Computed values

With r²SCAN with HSE06 band edges, we obtain for interstitial O in spinel ZnGa2O4 in Fd-3m a unpaired electrons (charge +3) of 1, a unpaired electrons (charge +2) of 0.00, a unpaired electrons (charge +1) of 1, a unpaired electrons (charge 0) of 0.00, a unpaired electrons (charge -1) of 1 and a unpaired electrons (charge -2) of 0.00.

With r²SCAN+rVV10 with HSE06 band edges, we obtain for Sb on Ge's site in Cu2CdGeTeSe3 in Cm a unpaired electrons (charge +1) of 0.00 and a unpaired electrons (charge 0) of 1.

Calculations on an O vacancy defect in BaSn2O3 in C2/c, #15 (site 4e at 0 0.63 0.25) with r²SCAN with HSE06 band edges (remark: further charges may be stable) yield a unpaired electrons (charge +2) of 0.00, a unpaired electrons (charge +1) of 1 and a unpaired electrons (charge 0) of 0.00.

With r²SCAN+rVV10 with HSE06 band edges, we obtain for vanadium-site Ni in V2O5 in C2/m, #12 (remark: further charges may be stable) a unpaired electrons (charge +3) of 2, a unpaired electrons (charge +2) of 1, a unpaired electrons (charge -1) of 4 and a unpaired electrons (charge -2) of 1.

Calculations on an O interstitial in cubic BaSnO3 with r²SCAN with HSE06 band edges yield a unpaired electrons (charge +1) of 1 and a unpaired electrons (charge 0) of 0.00.

With r²SCAN with HSE06 band edges, we obtain for F on O's site in M'-LuTaO4 in P2/c (site 4g at 0.25 0.08 0.59) a unpaired electrons (charge +1) of 0.00, a unpaired electrons (charge 0) of 1 and a unpaired electrons (charge -1) of 0.00.

With r²SCAN with HSE06 band edges, we obtain for a Cs vacancy defect in CsLiCN2 in P2/c, #13 (remark: further charges may be stable) a unpaired electrons (charge 0) of 1 and a unpaired electrons (charge -1) of 0.00.

Calculations on F on Se's site in Ag3NbSe2S2 in Cmm2 with r²SCAN+rVV10 with HSE06 band edges yield a unpaired electrons (charge +1) of 0.00, a unpaired electrons (charge 0) of 1 and a unpaired electrons (charge -1) of 0.00.

Calculations on Se-site Sb in Rb2Se2 in P-62m, #189 (site 4h at 1/3 2/3 0.2) with r²SCAN+rVV10 with HSE06 band edges yield a unpaired electrons (charge +1) of 2 and a unpaired electrons (charge 0) of 1.

With r²SCAN with HSE06 band edges, we obtain for Mo-site Nb in LiTlNd2Mo4O16 in C2/c, #15 (site 8f at 0.02 0.06 0.09) (remark: further charges may be stable) a unpaired electrons (charge 0) of 1 and a unpaired electrons (charge -1) of 0.00.

With r²SCAN with HSE06 band edges, we obtain for interstitial O in Ba3(VO)2(PO4)4 in P-1 a unpaired electrons (charge +2) of 0.00, a unpaired electrons (charge +1) of 1, a unpaired electrons (charge 0) of 0.00 and a unpaired electrons (charge -2) of 0.00.

Calculations on O vacancy in Ba4Nb2TeO12 in R3m (site 9b at 0.17 0.83 0.5) with r²SCAN with HSE06 band edges (remark: further charges may be stable) yield a unpaired electrons (charge +2) of 0.00 and a unpaired electrons (charge +1) of 1.

With r²SCAN+rVV10 with HSE06 band edges, we obtain for S-site Ge in 2H-WS2 in P63/mmc, #194 a unpaired electrons (charge 0) of 2, a unpaired electrons (charge -1) of 1 and a unpaired electrons (charge -2) of 0.00.

With r²SCAN with HSE06 band edges, we obtain for N-site O in MgCN2 in R-3m, #166 a unpaired electrons (charge +1) of 0.00, a unpaired electrons (charge 0) of 1, a unpaired electrons (charge -1) of 0.00 and a unpaired electrons (charge -2) of 1.

Calculations on O-site S in coesite (SiO2) (site 8f at 0.21 0.46 0.98) with r²SCAN with HSE06 band edges (remark: further charges may be stable) yield a unpaired electrons (charge +2) of 0.00, a unpaired electrons (charge +1) of 1 and a unpaired electrons (charge 0) of 0.00.

Calculations on a W vacancy defect in ordered W0.75Mo0.25Se2 in P-6m2, #187 (site 1a at 0 0 0) with r²SCAN+rVV10 with HSE06 band edges (remark: further charges may be stable) yield a unpaired electrons (charge +1) of 1 and a unpaired electrons (charge -2) of 0.00.

Calculations on Zn vacancy in Cu2ZnSnS4 in I-42m with r²SCAN with HSE06 band edges (remark: further charges may be stable) yield a unpaired electrons (charge -1) of 1 and a unpaired electrons (charge -2) of 0.00.

With r²SCAN with HSE06 band edges, we obtain for O-site Cl in calcium-ferrite-type CaCo2O4 (site 4c at 0.3 0.25 0.85) (remark: further charges may be stable) a unpaired electrons (charge +1) of 0.00 and a unpaired electrons (charge 0) of 1.

With r²SCAN with HSE06 band edges, we obtain for a Nb vacancy defect in GaNbO4 in C2/m, #12 (remark: further charges may be stable) a unpaired electrons (charge +3) of 2, a unpaired electrons (charge 0) of 1, a unpaired electrons (charge -1) of 2, a unpaired electrons (charge -2) of 1 and a unpaired electrons (charge -5) of 0.00.

Calculations on a Zr interstitial in NaRhZrO4 in Imma, #74 with r²SCAN with HSE06 band edges (remark: further charges may be stable) yield a unpaired electrons (charge +4) of 0.00, a unpaired electrons (charge +3) of 1 and a unpaired electrons (charge +2) of 0.00.

Calculations on an Au-on-K antisite in K2Au2SnS4 in P-1, #2 (site 2i at 0.21 0.19 0.58) with r²SCAN+rVV10 with HSE06 band edges yield a unpaired electrons (charge +1) of 1, a unpaired electrons (charge 0) of 0.00 and a unpaired electrons (charge -2) of 0.00.

Calculations on Cl on O's site in CaNb2O4 in Pbcm (site 4d at 0.49 0.64 0.25) with r²SCAN with HSE06 band edges (remark: further charges may be stable) yield a unpaired electrons (charge +1) of 0.00, a unpaired electrons (charge 0) of 1 and a unpaired electrons (charge -1) of 0.00.

Calculations on N on S's site in Y2ZnS4 in Pnma (site 4c at 0.41 0.25 0.27) with r²SCAN with HSE06 band edges yield a unpaired electrons (charge +2) of 1, a unpaired electrons (charge +1) of 0.00, a unpaired electrons (charge 0) of 1 and a unpaired electrons (charge -1) of 0.00.

Calculations on an O vacancy defect in BaTeO3 in P21/m, #11 (site 2e at 0.85 0.25 0.89) with r²SCAN with HSE06 band edges yield a unpaired electrons (charge +2) of 0.00, a unpaired electrons (charge 0) of 0.00 and a unpaired electrons (charge -1) of 1.

Calculations on Te-site Se in ordered Ba0.5Ca0.5Te2 in P4/nbm, #125 with r²SCAN+rVV10 with HSE06 band edges yield a unpaired electrons (charge 0) of 0.00 and a unpaired electrons (charge -1) of 1.

With r²SCAN+rVV10 with HSE06 band edges, we obtain for a Te interstitial in Al2TeSe2 in I41md, #109 a unpaired electrons (charge +2) of 0.00, a unpaired electrons (charge 0) of 0.00, a unpaired electrons (charge -1) of 1 and a unpaired electrons (charge -2) of 0.00.

With r²SCAN+rVV10 with HSE06 band edges, we obtain for interstitial H in K3Au3Sb2 in R-3m a unpaired electrons (charge +1) of 0.00, a unpaired electrons (charge 0) of 1 and a unpaired electrons (charge -1) of 0.00.

Calculations on O-site N in BaGeTeO6 in P-6c2, #188 with r²SCAN with HSE06 band edges yield a unpaired electrons (charge +1) of 2, a unpaired electrons (charge 0) of 1 and a unpaired electrons (charge -1) of 0.00.

With r²SCAN with HSE06 band edges, we obtain for Ta-site Al in B-Ta2O5 (remark: further charges may be stable) a unpaired electrons (charge 0) of 0.00, a unpaired electrons (charge -1) of 1 and a unpaired electrons (charge -2) of 0.00.

Calculations on O-site F in AgInW2O8 in P2/c, #13 (site 4g at 0.37 0.4 0.45) with r²SCAN with HSE06 band edges (remark: further charges may be stable) yield a unpaired electrons (charge +1) of 0.00 and a unpaired electrons (charge 0) of 1.

With r²SCAN+rVV10 with HSE06 band edges, we obtain for Sr vacancy in Sr2Si2Se5 in P21/c (site 4e at 0.02 0.16 0.47) (remark: further charges may be stable) a unpaired electrons (charge +2) of 0.00, a unpaired electrons (charge +1) of 1, a unpaired electrons (charge 0) of 0.00 and a unpaired electrons (charge -2) of 0.00.

Calculations on Eu on Cd's site in CdGaPS in R3m with r²SCAN with HSE06 band edges yield a unpaired electrons (charge +1) of 6 and a unpaired electrons (charge 0) of 7.